crystal; space group; case; functional; G₀W₀ margin of the topological class [eV]; E_inv (G0W0, negative for inverted bands) [eV]; lasting inversion energy E_inv at the G_0W_0 level [eV]
Ba1 Mg1 Pb1; P4/nmm; start: HSE06; G0W0@HSE06 with spin-orbit coupling; 0.05; -0.05; -0.05